Computed values

With HSE06+D3, we obtain for BiSbOSe2 (C2/m) an electronic permittivity of 10.61, a lowest optical vibration at Γ of 42 cm⁻¹, a highest vibration at Γ, with the longitudinal shift of 641 cm⁻¹ and a birefringence within the layers of 0.397.
Calculations on HgLi2SiTe4 (I-42m) with WC (remark: without LO-TO splitting) yield a highest zone-center phonon frequency of 375 cm⁻¹.
With r2SCAN, we obtain for Sr2Pd6Si (R-3m) (remark: metallic, and in good metals electrons carry most of the heat) a bulk over shear modulus of 3.45, a longitudinal sound speed of 4.21 km/s, a transverse sound speed of 1.92 km/s, a mean sound speed of 2.17 km/s, a Debye temperature of 244 K and a minimum lattice thermal conductivity of 0.64 W/(m K).
With r2SCAN+rVV10, we obtain for Pd3Te2(010) (Cmcm) on RuSi(110) (P213) a shortest distance across of 2.32 Å and an interface dipole of -0.241 eV.